Computed values

crystal	space group	functional	result
Ge₂Bi₂Te₅	Cm, monoclinic	DFT-PBEsol	unit-cell volume 560.5 Å³; number of atoms in the cell 18
cubic LaAlO3	Pm-3m	PBE+D3	unit-cell volume (Z = 1) 54.79 Å³; volume per atom 10.96 Å³
MgO	Fm-3m	WC	unit-cell volume (Z = 4) 75.10 Å³; volume per atom 9.388 Å³
LaNiPdGa	P3̄m1, trigonal	DFT-r2SCAN	unit-cell volume 156.0 Å³; number of formula units Z 2
VNbWC₃	I4mm, tetragonal	DFT-PBEsol	unit-cell volume 121.1 Å³; number of formula units Z 2
LiV₃O₈ (lithium trivanadate)	P2₁/m, monoclinic	r2SCANh	unit-cell volume 267.1 Å³; number of formula units Z 2; volume per atom 11.13 Å³
Mo2RuNi	P4/mmm	DFT (LDA)	unit-cell volume (4 atoms) 52.70 Å³
LiAg₂	I4/mmm, tetragonal	DFT-r2SCAN	unit-cell volume (Z = 2) 97.02 Å³; volume per atom 16.17 Å³
antifluorite potassium selenide	-	vdW-DF-C09	unit-cell volume 437.8 Å³; number of atoms in the cell 12
ScMg₂Al₂₀	Amm2, orthorhombic	DFT-r2SCAN	unit-cell volume (92 atoms) 1564 Å³; volume per atom 17.00 Å³
Na₂BaSi₂O₆	P2₁, monoclinic	DFT-r2SCAN	unit-cell volume (22 atoms) 309.3 Å³; volume per atom 14.06 Å³
Rh4AuZn5	P4/mmm	DFT-r2SCAN	unit-cell volume (Z = 1) 137.2 Å³
SiO₂ (silicon dioxide)	P4̄2₁m, tetragonal	DFT-r2SCAN	unit-cell volume 583.2 Å³; number of atoms in the cell 30
Ca₂Pd₅Bi₃	Cmc2₁, orthorhombic	r2SCAN+rVV10	unit-cell volume 849.2 Å³; number of formula units Z 4
K₄PaNp₃O₁₂	C2/m, monoclinic	DFT-r2SCAN	unit-cell volume 638.4 Å³; number of formula units Z 2; volume per atom 15.96 Å³
YAl₂N₃	Cmc2₁, orthorhombic	PET-OMat-S (machine-learned potential)	unit-cell volume (Z = 4) 302.8 Å³